Ca<sub>2</sub>MgPbGe<sub>2</sub> (P-4m2, #115) by GGA-PBE => cell volume V 173.6 Å³, number of formula units Z 1
Sn3MgO4 (Amm2) by PET-OMat-S+D3(BJ) (machine-learned potential) => volume of the unit cell 273.1 Å³, number of formula units Z 2
CuBe2 (Fddd) by r2SCAN meta-GGA => cell volume 218.6 Å³, number of formula units Z 8, volume per atom 9.110 Å³
NbMo<sub>2</sub> (P4/nmm, #129) by PET-MAD-S 1.6 (machine-learned potential) => volume of the unit cell (6 atoms) 99.06 Å³
Gd2PdAuSe5 (P-1) by r²SCAN+rVV10 => unit cell volume (Z = 4) 830.9 Å³, volume per atom 23.08 Å³
FeTlAs (Cmme, #67) by r²SCAN+rVV10 => volume of the conventional unit cell 262.8 Å³, number of formula units Z 4, volume per atom 21.90 Å³
NbVRu (Cm, #8) by MACE-MPA-0 (machine-learned potential) => unit-cell volume (6 atoms) 90.33 Å³, volume per atom 15.06 Å³
Ta2AgB3 (P-3m1) by r²SCAN+rVV10 => unit-cell volume (Z = 2) 136.1 Å³
HfNi<sub>6</sub>Sn (P4/mmm, #123) by PET-OMat-S (machine-learned potential) => conventional cell volume 103.1 Å³, number of atoms in the cell 8, volume per atom 12.88 Å³
Sr<sub>2</sub>HfZrO<sub>6</sub> (Amm2, #38) by DFT-LDA => cell volume V 273.1 Å³, number of formula units Z 2
TiVGe<sub>2</sub> (Pmm2, #25) by r2SCAN meta-GGA => cell volume V 60.58 Å³, number of formula units Z 1
CCl<sub>3</sub>F<sub>3</sub>Sn (C2/m, #12) by rVV10 => unit-cell volume (Z = 4) 732.0 Å³
FeB<sub>2</sub> (P6/mmm, #191) by vdW-DF2 (remark: doubtful: it relaxed to a cell whose proportions differ from the given one's by over 8%) => volume of the conventional unit cell (Z = 1) 23.18 Å³
AgCr(SO<sub>4</sub>)<sub>2</sub> (C2/m, #12) by r²SCAN+U => cell volume V 299.0 Å³, number of formula units Z 2
Ag<sub>2</sub>Zn<sub>3</sub>SiAs<sub>4</sub> (Pmma, #51) by r2SCAN meta-GGA => unit cell volume (80 atoms) 1635 Å³
BaCaZnSb<sub>2</sub> (Cmc2<sub>1</sub>, #36) by SevenNet-0 (machine-learned potential) => cell volume V 643.2 Å³, number of formula units Z 4
Pt<sub>5</sub>In (C2/m, #12) by GGA-PBEsol => cell volume V 187.8 Å³, number of atoms in the cell 12, volume per atom 15.65 Å³
Sc<sub>9</sub>Ga<sub>3</sub>O<sub>2</sub> (P-3m1, #164) by r2SCAN meta-GGA => unit-cell volume 248.9 Å³, number of atoms in the cell 14
Zr<sub>2</sub>Co<sub>3</sub>Ge<sub>4</sub> (Cmce, #64) by r2SCAN meta-GGA => unit-cell volume (Z = 4) 521.3 Å³
Li<sub>2</sub>Au<sub>2</sub>Si (C2/m, #12) by r2SCAN meta-GGA => cell volume V (Z = 4) 310.0 Å³
Al<sub>5</sub>N<sub>2</sub>As<sub>3</sub> (Cm, #8) by PET-OMAD-S (machine-learned potential) => cell volume V 335.5 Å³, number of atoms in the cell 20
FeRh<sub>4</sub>AuGa<sub>2</sub> (P4/mmm, #123) by GGA-PBEsol => unit cell volume 111.0 Å³, number of atoms in the cell 8
Ca4Ir2NiPtN4 (Fmmm) by r2SCAN meta-GGA => volume of the unit cell (Z = 4) 781.0 Å³
HfLi2Ag2Hg (Cm) by HISS => conventional cell volume 218.8 Å³, number of formula units Z 2
In4Sn2Bi (R-3m) by r2SCAN meta-GGA => cell volume (hexagonal axes) 580.6 Å³, number of formula units Z 3, volume per atom 27.65 Å³
CsTmCdTe<sub>3</sub> (Cmcm, #63) by optB86b-vdW => unit-cell volume (Z = 4) 865.7 Å³
Sc2Ni2Si (Immm) by r2SCAN meta-GGA => unit cell volume 152.6 Å³, number of atoms in the cell 10
Rb<sub>2</sub>CaClI<sub>3</sub> (Immm, #71) by GGA-PBEsol => unit cell volume (Z = 2) 591.2 Å³
BiSbSeTe<sub>2</sub> (P2/m, #10) by DFT-LDA => cell volume V (10 atoms) 300.6 Å³
ZrAgGa (P63/mmc) by r²SCAN+rVV10 => cell volume (6 atoms) 108.4 Å³, volume per atom 18.06 Å³
Nb<sub>3</sub>TeI<sub>4</sub>Cl<sub>3</sub> (P3m1, #156) by r²SCAN+rVV10 => unit cell volume 323.0 Å³, number of atoms in the cell 11, volume per atom 29.36 Å³
Hf3Te2 (I4/mmm) by vdW-DF2 => volume of the unit cell 279.2 Å³, number of formula units Z 2